DFT results

| Formula | Symmetry | Method | Result |
|---|---|---|---|
| W$_2$IrRh intermetallic | Cmmm | GGA-PBEsol | volume of the conventional unit cell 116.9 Å³; number of atoms in the cell 8 |
| cadmium zinc oxide CdZn$_5$O$_6$ | Cm | CHGNet 0.3.0+D3(BJ) (machine-learned potential) | unit cell volume 307.4 Å³; number of atoms in the cell 24; volume per atom 12.81 Å³ |
| copper platinum sulfide Cu$_3$Pt$_3$S$_8$ | R-3m | r²SCAN | volume of the conventional unit cell (hexagonal axes, 42 atoms) 758.5 Å³; volume per atom 18.06 Å³ |
| PtNiAl$_2$ intermetallic | Fm-3m | SevenNet-0 (machine-learned potential) | cell volume 214.4 Å³; number of formula units Z 4; volume per atom 13.40 Å³ |
| LiCo2P3O10 | P21/m | r²SCAN+U | cell volume V 347.8 Å³; number of atoms in the cell 32 |
| sodium zinc antimonide NaZnSb | P4/nmm | r²SCAN | unit cell volume 145.4 Å³; number of atoms in the cell 6 |
| HfMo$_2$ intermetallic | P6$_3$/mmc | r²SCAN | cell volume 215.5 Å³; number of formula units Z 4 |
| neodymium chromium ruthenium germanide Nd$_2$Cr$_2$RuGe$_5$ | Ibam | GGA-PBE | unit cell volume 742.8 Å³; number of formula units Z 4 |
| hafnium titanium sulfide Hf$_2$TiS$_6$ | C2/m | PET-OMAD-S+D3(BJ) (machine-learned potential) | unit cell volume (18 atoms) 344.1 Å³; volume per atom 19.12 Å³ |
| Y$_3$Cu$_4$ intermetallic | Immm | MS2 | unit cell volume (Z = 2) 280.4 Å³ |
| Mo2SiTeSe3S2 | P21/c | r²SCAN | volume of the unit cell (36 atoms) 940.3 Å³ |
| TaNbWRu intermetallic | P4mm | GGA-PBEsol | cell volume V 64.02 Å³; number of formula units Z 1 |
| orthorhombic perovskite YGaO$_3$ | - | GGA-PBEsol | volume of the unit cell (20 atoms) 218.8 Å³ |
| Co2In2Si3 | P-3m1 | r²SCAN | unit-cell volume 1241 Å³; number of formula units Z 11 |
| CaCu4As2 | R-3m | r²SCAN+rVV10 | unit cell volume (hexagonal axes, Z = 3) 328.0 Å³; volume per atom 15.62 Å³ |
| Sc$_2$Zr$_3$Zn$_2$ intermetallic | R3m | r²SCAN | cell volume V (hexagonal axes) 434.8 Å³; number of atoms in the cell 21; volume per atom 20.70 Å³ |
| hafnium zirconium iridium arsenide HfZrIr$_2$As$_2$ | P-4m2 | PET-OMat-S (machine-learned potential) | unit cell volume 116.2 Å³; number of formula units Z 1 |
| Pb$_4$Cd$_2$Te$_5$Se | C2/m | HSE06 | volume of the conventional unit cell (24 atoms) 759.7 Å³ |
| potassium protactinium fluoride KPaF$_6$ | Cmme | r²SCAN+rVV10 | conventional cell volume 522.9 Å³; number of atoms in the cell 32 |
| Ag$_2$Li$_3$Cl$_4$Br | R3m | GGA-PBE | volume of the conventional unit cell (hexagonal axes, Z = 3) 727.3 Å³ |
| MgIrZn intermetallic | Imma | GGA-PBEsol | conventional cell volume 186.2 Å³; number of formula units Z 4 |
| HfSiC$_2$ | P6$_3$mc | GGA-PBE | volume of the unit cell (8 atoms) 106.8 Å³; volume per atom 13.35 Å³ |
| hexagonal close-packed Re | - | LDA | unit cell volume (2 atoms) 28.69 Å³ |
| La2ScGa2 | Immm | r²SCAN | unit cell volume (Z = 2) 271.9 Å³; volume per atom 27.19 Å³ |
| MnAs2F12 | P-1 | r²SCAN+rVV10 | cell volume V (Z = 1) 183.2 Å³; volume per atom 12.21 Å³ |
| CaMoO4 | P21/c | PET-OMat-S (machine-learned potential) | unit cell volume (24 atoms) 811.1 Å³ |
| titanium tin zirconium sulfide TiSnZrS$_6$ | P-31c | rev-vdW-DF2 | cell volume (18 atoms) 389.4 Å³ |
| SrSi$_7$P$_{10}$ | P1 | r²SCAN | unit cell volume 366.7 Å³; number of formula units Z 1 |
| SiTe$_2$ | I-42d | GGA-PBEsol | unit cell volume 388.4 Å³; number of formula units Z 4 |
| Cu$_2$ZnGeSe$_4$ | I-4 | LDA | unit cell volume 331.0 Å³; number of atoms in the cell 16 |
| β-Y2Si2O7 | C2/m | MS1 | cell volume V 289.4 Å³; number of atoms in the cell 22 |
| W2CoNi | Pmmm | GGA-PBEsol | cell volume V 51.30 Å³; number of atoms in the cell 4 |